crystal; symmetry; theory; result
Cd3ZnSe2Te2; Cm; Stillinger-Weber (force field); cell volume (16 atoms) 468.5 Å³
InRu₄Ti; F4̄3m, No. 216; r²SCAN+rVV10; "cell volume (Z = 4) 371.9 Å³; volume per atom 15.50 Å³"
Ti₃ZrO₈; Cmmm, No. 65; r2SCAN meta-GGA; cell volume (24 atoms) 264.0 Å³
LiRuO3; R3c; r2SCAN meta-GGA; cell volume (hexagonal axes, 30 atoms) 288.3 Å³
MoSTe; R3m, No. 160; DFT-LDA; cell volume (hexagonal axes, 9 atoms) 179.9 Å³
FeLiP; P4/nmm, No. 129; DFT (PBEsol); "cell volume 77.53 Å³; number of atoms in the cell 6"
InPdSm; P6̄2m, No. 189; r2SCAN meta-GGA; "cell volume 202.7 Å³; number of formula units Z 3"
Ga₆InSb₇; R3m, No. 160; DFT (PBEsol); cell volume (hexagonal axes, 42 atoms) 1236 Å³